{"compound": "C1 F2 Gd2", "space_group": "P-3m1", "method": "DFT (r2SCAN)", "phonon entropy Sph(50 K) [J/(mol K)]": 11.0, "phonon entropy Sph(100 K) [J/(mol K)]": 39.5, "phonon entropy Sph(200 K) [J/(mol K)]": 93.5, "phonon entropy Sph(298 K) [J/(mol K)]": 134.5, "phonon entropy Sph(600 K) [J/(mol K)]": 215.5, "phonon entropy Sph(1000 K) [J/(mol K)]": 278.0}
{"compound": "Ba3 O1 S2", "space_group": "P-3m1", "method": "r2SCAN+rVV10", "phonon entropy Sph(50 K) [J/(mol K)]": 34.2, "phonon entropy Sph(100 K) [J/(mol K)]": 92.4, "phonon entropy Sph(200 K) [J/(mol K)]": 178.2, "phonon entropy Sph(298 K) [J/(mol K)]": 234.0, "phonon entropy Sph(600 K) [J/(mol K)]": 336.0, "phonon entropy Sph(1000 K) [J/(mol K)]": 412.2}